According to PBEsol, tetragonal AlBAs2 (P-4m2) has a volume of 18.0 Å³ per atom.
When KCl (Fm-3m) is measured, the electron mass is 0.922 m_e (polaron mass, low temperature, cyclotron resonance). At the PBEsol level, B1 KCl shows a mean electron effective mass of 0.44 electron masses.
According to r2SCAN+U, tetragonal NaCuNiF6 (P42/m) has a density of 3.97 g/cm³.
At the PBEsol level, hcp Pb (P63/mmc) (remark: without LO-TO splitting) shows a highest zone-center phonon frequency of 66 cm⁻¹.
According to r2SCAN+U, rhombohedral Na3CrF6 (R-3) has a density of 3.10 g/cm³.
According to PBEsol+DMFT at 600 K, paramagnetic, orthorhombic Co3OF4 (Imm2) (double counting: following, kelvin: 600) has a gap of the paramagnet by DMFT of 4.8 eV, a paramagnet's largest lasting local moment along one axis by DMFT of 2.9 μB and a largest instantaneous local moment along one axis by DMFT of 2.94 μB.
At the PBE level, monoclinic Ga4GeS8 (C2/m) shows a computed widest gap near the Fermi level of 0.702 eV and a computed gap between filled and empty levels of 0.702 eV.
At the linear response in PBEsol level, tetragonal BaGa2Ge2 (I4/mmm) shows an electron-phonon coupling λ of 1.08.
According to r2SCAN+rVV10, monoclinic TiO(SeO4) (P21/c) (window: 700 1400) has a strongest Raman line between 700 and 1400 cm⁻¹ of 705 cm⁻¹, a scattering efficiency of the strongest Raman line between 700 and 1400 cm⁻¹ of 3954.4 10⁻⁹ per cm and steradian, a scattering efficiency of all the Raman lines between 700 and 1400 cm⁻¹, longitudinal ones aside of 4693.2 10⁻⁹ per cm and steradian, a share of the strongest Raman line between 700 and 1400 cm⁻¹ in the spectrum's area of 61 % and a highest vibration at Γ, without the longitudinal shift of 1004 cm⁻¹.
At the r2SCAN level, cubic ZrMnSb (F-43m) shows a net magnetic moment of 0.66 μB per atom.
According to r2SCAN, tetragonal V2H (P42/mnm) has a density of 5.94 g/cm³, a cohesive energy of 4.02 eV/atom and a states at Fermi level of 0.63 per eV per atom.
At the LDA level, cubic CaC6 (Pm-3m) (remark: doubtful: it includes the strain energy of another functional's geometry) shows a formation energy of 1.95 eV per atom.
According to MACE-MPA-0 (machine-learned potential), rock-salt ZrC (Fm-3m) (uniaxially strained by +1.5% along [110]) has an energy relative to the unstrained cell of 4.074 meV/atom and a uniaxial stress, positive in tension of 6.431 GPa.
At the r2SCAN level, CaCuSe2 (P4/mmm) shows a formation energy of -1.05 eV per atom.
At the PBEsol level, HfVWC2 (R3m) shows a volume of 11.8 Å³ per atom.
Experiment gives CaSe (Fm-3m) at ambient pressure a = 5.927 Å and a density of 3.8 g/cm³. At the PBEsol level, rock-salt CaSe (4 GPa) shows a lattice constant a of 5.738 Å, a density of 4.185 g/cm³, a mean distance to the nearest neighbour of 2.869 Å, a shortest distance from Se to its first shell of neighbours of 2.869 Å, a longest distance from Se to its first shell of neighbours of 2.869 Å and a change in volume of -6.455 %.
At the r2SCAN level, orthorhombic Ti2O (Pnnm) shows a formation energy of -1.97 eV per atom.
At the PBEsol level, tetragonal Cd2MgS3 (I-4m2) shows a formation energy of -0.88 eV per atom.
According to r2SCAN, monoclinic KCu4AsS4 (P21) has a computed band gap of 1.43 eV.
At the optB88-vdW level, tetragonal AlBN2 (P-4m2) (biaxial ε∥ = -1%, (110) plane) shows a volume of 8.1 Å³ per atom.
According to r2SCAN, tetragonal Cs2CaH4 (I4/mmm) has a volume of 23.4 Å³ per atom.
According to phonons alone in r2SCAN, at 300 K, tetragonal Ca3Re2N6 (I4/mmm) has a mean free path of electrons at 300 K in r2SCAN of 2.5 nm.
According to r2SCAN, tetragonal Cd2SiS4 (I-4) has a net magnetic moment of 0.00 μB per atom.
According to PBEsol, Ge2SiC (P-4m2) (+1.5% biaxial strain in the (001) plane) has a volume of 16.6 Å³ per atom.
At the r2SCAN level, cubic TaTc2Al (Fm-3m) shows a density of 11.18 g/cm³, an energy above competing phases of 64 meV/atom, a cohesive energy of 6.48 eV/atom and a states at Fermi level of 0.92 per eV per atom.
Measurements on CaRe2O8 (phase not stated) find a density of 4.94 g/cm³. At the r2SCAN level, CaRe2O8 (P4/nnc) shows a density of 4.54 g/cm³, an energy above competing phases of -167 meV/atom and a cohesive energy of 5.81 eV/atom.
At the r2SCAN level, monoclinic Na2Pd2In (C2/c) shows a net magnetic moment of 0.00 μB per atom.
At the PBE level, B19 Mg0.5Cd0.5(100) shows a work function of 3.88 eV.
At the PBE level, TiAl3-type TaGa3 shows a density of states within about 0.2 eV of the Fermi level of 0.215 states/eV per atom.
At the PBE level, tetragonal BaBiCuS3 (P4/nmm) shows a volume of 24.4 Å³ per atom.
At the r2SCAN level, Ba3SrTa2O9 (P-3m1) shows a bulk modulus of 109 GPa.
At the PBEsol level, tetragonal HfTa3C4 (P4/mmm) shows a lowest optical phonon at the zone centre (negative if imaginary) of 114.8 cm⁻¹, a resistivity from phonons at 300 K (in the basal plane) of 20.98 μΩ cm, a resistivity from phonons at 300 K (along c) of 17.08 μΩ cm, an electron-phonon coupling constant λ of 0.726 and an electrons' mean free path at 300 K of 4.822 nm.